{"compound": "ZrPd₈Sn₂", "space_group": "C2/m", "method": "r2SCAN", "unscreened plasma energy of the conduction electrons [eV]": 3.28, "minimum Drude plasma frequency over polarization directions [eV]": 2.88, "solar energy absorption of an opaque layer [%]": 41, "visible light transmission (VLT) through a 10 nm film [%]": 20, "hyperbolic bandwidth [eV]": 0.00, "mean interband ε″ (800–2500 nm)": 44}
{"compound": "Ca₂RhSi", "space_group": "R3m", "method": "r2SCAN+rVV10", "unscreened plasma energy of the conduction electrons [eV]": 4.48, "minimum Drude plasma frequency over polarization directions [eV]": 2.92, "lowest plasmon excitation energy [eV]": 10.72, "−ε1/ε2 at 633 nm": 1.2, "solar energy absorption of an opaque layer [%]": 39, "visible light transmission (VLT) through a 10 nm film [%]": 59}
{"compound": "ScMg2", "space_group": "I4/mmm", "method": "r2SCAN", "unscreened plasma energy of the conduction electrons [eV]": 4.84, "minimum Drude plasma frequency over polarization directions [eV]": 4.20, "lowest plasmon excitation energy [eV]": 11.69, "−ε1/ε2 at 633 nm": 0.31, "solar energy absorption of an opaque layer [%]": 37, "visible light transmission (VLT) through a 10 nm film [%]": 30}
{"compound": "Ni₃Pd₂Se₈", "space_group": "C2/m", "method": "r2SCAN", "unscreened plasma energy of the conduction electrons [eV]": 2.65, "minimum Drude plasma frequency over polarization directions [eV]": 2.20, "lowest plasmon excitation energy [eV]": 19.92, "−ε1/ε2 at 633 nm": 0.19, "solar energy absorption of an opaque layer [%]": 40, "visible light transmission (VLT) through a 10 nm film [%]": 24}